Simulation summary

Tm4Ru3Zn in Im-3m by r2SCAN -> conventional cell volume 305.0 Å³, number of atoms in the cell 16
Mn4As6S3 in R3m by r2SCAN -> conventional cell volume (hexagonal axes, 39 atoms) 766.3 Å³, volume per atom 19.65 Å³
tetragonal PdIn₂ in #140 by r2SCAN -> conventional cell volume 246.0 Å³, number of atoms in the cell 12
cubic Ag₃TaTe₄ in #215 by r2SCAN+rVV10 -> conventional cell volume (Z = 1) 257.4 Å³
Li2TlMnBr6 in P-1 by PBEsol -> conventional cell volume 282.9 Å³, number of atoms in the cell 10
monoclinic zirconium diselenide in #14 by GFN1-xTB (tight binding) -> conventional cell volume (12 atoms) 279.4 Å³
cubic LiTiRhGe in #216 by WC -> conventional cell volume (Z = 4) 216.6 Å³, volume per atom 13.54 Å³
rhombohedral Y₂SbSe in #166 by PBEsol -> conventional cell volume (hexagonal axes) 309.6 Å³, number of atoms in the cell 12
trigonal AuAgPd₂In₂ in #156 by PBEsol -> conventional cell volume (Z = 1) 102.3 Å³
rhombohedral Na₂TaNbO₆ in #146 by r2SCAN -> conventional cell volume (hexagonal axes) 384.3 Å³, number of formula units Z 3
tetragonal IrAsO₄ in #109 by rMS-RPBEl -> conventional cell volume 257.0 Å³, number of formula units Z 4, volume per atom 10.71 Å³
tetragonal CoAl₃ in #136 by r2SCAN -> conventional cell volume 239.3 Å³, number of formula units Z 4, volume per atom 14.95 Å³
chalcopyrite CuBSe2 in I-42d by HSE06 -> conventional cell volume (16 atoms) 271.5 Å³, volume per atom 16.97 Å³
trigonal PtSiCSn in #156 by PBE -> conventional cell volume 133.5 Å³, number of atoms in the cell 8
orthorhombic MgAlSi in #63 by r2SCAN -> conventional cell volume 214.8 Å³, number of formula units Z 4
rhombohedral ordered AlTe₀.₅Se₀.₅ in #160 by LDA -> conventional cell volume (hexagonal axes, 24 atoms) 645.7 Å³, volume per atom 26.90 Å³
rhombohedral ordered InP₀.₅As₀.₂₅Sb₀.₂₅ in #160 by r2SCAN -> conventional cell volume (hexagonal axes, 24 atoms) 688.5 Å³, volume per atom 28.69 Å³
Pt6SiGe2 in P-6 by PBE -> conventional cell volume (9 atoms) 140.0 Å³, volume per atom 15.56 Å³
orthorhombic SmBS₃ in #33 by r2SCAN -> conventional cell volume 397.6 Å³, number of atoms in the cell 20
W2GeSi3 in P2/m by PBEsol -> conventional cell volume 165.2 Å³, number of atoms in the cell 12
tetragonal TiPt₈ in #139 by CHGNet 0.3.0 (machine-learned potential) -> conventional cell volume (Z = 2) 280.0 Å³
rhombohedral MoMn in #166 by PBE (remark: not the ground state; doubtful) -> conventional cell volume (hexagonal axes, 6 atoms) 83.90 Å³
orthorhombic Sr₃Zn₂In in #65 by r2SCAN -> conventional cell volume (Z = 2) 370.1 Å³
rhombohedral TlAgMnSnI₆ in #146 by PBEsol -> conventional cell volume (hexagonal axes) 1072 Å³, number of formula units Z 3
orthorhombic Ca₂Mg₂HfScGe₄ in #38 by PBEsol -> conventional cell volume (20 atoms) 411.2 Å³
CoSn-type RhPb by MACE-MPA-0 (a learned potential that was trained on PBE), at its own relaxed structure and not DFT's -> conventional cell volume 129.3 Å³, number of atoms in the cell 6
W2As3 in C2/m by r2SCAN+rVV10 -> conventional cell volume (Z = 4) 345.6 Å³, volume per atom 17.28 Å³
orthorhombic bismuth oxysulfide in #58 by r2SCAN -> conventional cell volume (10 atoms) 180.6 Å³
K2Te in P63/mmc by r2SCAN+rVV10 -> conventional cell volume 220.6 Å³, number of formula units Z 2
vacancy-ordered double perovskite cesium tin(IV) chloride in #225 by PET-OMAD-S+D3(BJ) (machine-learned potential) -> conventional cell volume 1016 Å³, number of formula units Z 4, volume per atom 28.23 Å³
monoclinic ordered Ga₀.₂Al₀.₈P in #8 by PBE -> conventional cell volume 417.2 Å³, number of atoms in the cell 20, volume per atom 20.86 Å³
orthorhombic KLuZr₂O₆ in #25 by PBE -> conventional cell volume 150.6 Å³, number of atoms in the cell 10